Computed values

Mo20P13 (P-6), no spin
functional: r2SCAN+rVV10
mass density: 8.25 g cm⁻³
cohesion energy: 5.54 eV/atom
Fermi-level density of states: 0.635 per eV per atom

V2Mn (I4/mmm)
functional: HISS
density of states within about 0.2 eV of the Fermi energy: 0.343 states/eV per atom
mean Fermi velocity ⟨vF⟩: 5.838 10⁵ m/s

LaZn2 (P-62m)
functional: r2SCAN meta-GGA
reflectivity for light of wavelength 450 nm: 65 %
reflectivity for light of wavelength 550 nm: 67 %
reflectivity for light of wavelength 633 nm: 67 %
reflectivity for light of wavelength 650 nm: 66 %

LaRhZn11 (P-1)
functional: r2SCAN+D3(BJ)
density of states within about 0.4 eV of the Fermi energy: 0.340 states/eV per atom

a-Pr₀.₆Zr₀.₄O₁.₀₃N₀.₄₄/4H-SiC
functional: r2SCAN with hybrid band edges
remark: a learned potential made the glass; 4f levels left out
hole barrier height: 0.736 eV

Ni3P-type Ta₃Ge, S in an interstitial position (Sᵢ)
functional: r2SCAN meta-GGA
relaxation volume of one S interstitial: 15.3 Å3
change in the cell's net magnetic moment due to a single sulfur interstitial: 0.00 Bohr magnetons

HgMnI₂ (No. 166)
functional: r2SCAN+U+rVV10 shifted to the HSE06 gap
photon energy hν at the 1 per micron onset of direct absorption: 3.08 eV
computed offset of the absorption onset above the band gap: 0.27 eV
photon energy hν at the 10 per micron onset of direct absorption: 3.61 eV
optical absorption coefficient for vertical transitions at a wavelength of 589 nm: 0.00 per μm
ideal solar cell efficiency for a 0.5 μm thick absorber with direct absorption only: 3.0 %

NaSr₂CuTi₂Ta₂O₁₂ (No. 86)
functional: r2SCAN meta-GGA
misfit strain for the best symmetry-preserving match to Si(001): 0.4 %
minimum matching area on Si(001) within 2% lattice mismatch: 59 Å²
misfit strain for the best simple symmetry-preserving match to Si(001): 0.4 %
strain ε at the optimal simple lattice match with Si(001): 0.4 %

La₅CoAl₂ (No. 55)
functional: r2SCAN meta-GGA
(ρλ)_max (worst transport axis): 36.1 ×10⁻¹⁶ Ω m²

Zr₁₅N₁₆ (No. 2)
functional: r2SCAN meta-GGA
DOS(EF): 0.29 per eV per atom

Fe₃CoNi₈ (No. 65), neutral Fe-on-Ni antisite defect (FeNi) (site 1 of 3), pure-element reservoirs, 24-atom supercell
functional: DFT (PBEsol)
defect formation enthalpy ΔHf: 0.24 eV

Fr₃(HSeO₄)(SeO₄) (No. 8)
functional: r2SCAN shifted to the HSE06 gap
photon energy hν at the 1 per micron onset of direct absorption: 6.32 eV
computed offset of the absorption onset above the band gap: 0.86 eV
photon energy hν at the 10 per micron onset of direct absorption: 7.09 eV
optical absorption coefficient for vertical transitions at a wavelength of 589 nm: 0.00 per μm
ideal solar cell efficiency for a 0.5 μm thick absorber with direct absorption only: 0.0 %